First-principles data

Compound & Symmetry & Case & Method & Remark & Result \\
\hline
HfMgMnSe4 & Imma, orthorhombic & - & r²SCAN & - & vibrational free energy at 50 K 26 meV per atom; vibrational free energy at 100 K 21 meV per atom; vibrational free energy at 200 K -2 meV per atom; vibrational free energy at 298 K -36 meV per atom; vibrational free energy at 600 K -184 meV per atom; vibrational free energy at 1000 K -440 meV per atom \\
Cu2Na3O4 & P21/c, monoclinic & - & r²SCAN & - & theoretical band-gap energy 0.2 eV \\
NiRhP & P4/nmm & dilute Mn solute & r²SCAN & it replaces Rh & ΔH_sol at saturation 0.56 eV; volume difference relative to the pure host 0.5 Å³ per solute atom; solute magnetic moment 3.0 μ_B \\
ordered Hf0.5Zr0.5O2 & Pc, monoclinic & Zr-site Al adjacent to Hf-site W, ordered alloy & HSE & the host may rearrange around Al_Zr(+1) & Eb (Fermi level at the host's own trapped hole's level, positive = bound) 0.22 eV \\
InSbSe & Pm & self-trapped hole & r²SCAN+rVV10 & no self-trapped carrier was found & trapping energy E_trap 0.00 eV \\
BiRb3Se3 & P213, cubic & - & r²SCAN+rVV10 shifted to the HSE06 gap & - & refractive index in the long-wavelength limit 2.17; electronic part of the relative permittivity (εel) 4.69; RI at 589 nm 2.35; Vd 6.6; photon energy at which the direct absorption coefficient reaches 1 μm⁻¹ 2.89 eV; theoretical onset–gap separation (E_onset − E_gap) 0.00 eV \\
CuPtPS2 & Cmc21 & - & r²SCAN & - & electron effective mass for density of states calculations 1.2 mₑ; conduction band effective density of states Nc at 300 K 3.5e+19 cm⁻³; energy separation between the two lowest conduction bands 0.13 eV; hole effective mass mh* 0.50 mₑ; m*_DOS,h 0.54 mₑ; hole effective density of states (Nv) at 300 K 1e+19 cm⁻³ \\
O8P2PbZr & C2/m, monoclinic & - & r²SCAN & - & E_hull 19 meV per atom; cohesive energy per atom 5.82 eV/atom; crystallographic density Dx 4.75 g/cm3; formation energy per atom including spin-orbit coupling -2.618 eV/atom \\
HfSeS/WSeTe van der Waals heterostructure & - & - & r²SCAN+rVV10 with HSE06 band edges & unreliable, as it has next to no gap; this method failed a lab check: barrier for holes & VBM of the bottom layer relative to the top layer 1.350 eV \\
amorphous indium zinc tin oxide (In0.75Zn0.19Sn0.06O1.435) & - & - & r²SCAN+rVV10 & a learned potential made the glass; this method failed its lab check; its conductivities tend to be low & kAF (T = 100 K) 0.457 W m-1 K-1; kAF (T = 150 K) 0.596 W m-1 K-1; kAF (T = 200 K) 0.691 W m-1 K-1; kAF (T = 250 K) 0.755 W m-1 K-1; kAF (T = 400 K) 0.851 W m-1 K-1; kAF (T = 500 K) 0.879 W m-1 K-1 \\
BiCa4O13P3 & P21/m, monoclinic & - & r²SCAN shifted to the HSE06 gap with spin–orbit coupling & - & refractive index in the long-wavelength limit 1.78; electronic part of the relative permittivity (εel) 3.16; RI at 589 nm 1.80; optical birefringence (λ → ∞) 0.047; birefringence value (Δn) at λ = 589 nm 0.052; Vd 42 \\
AuCaI & P-3m1, trigonal & - & optB86b-vdW & - & crystallographic density Dx 6.28 g/cm3; D(EF) 0.19 per eV per atom \\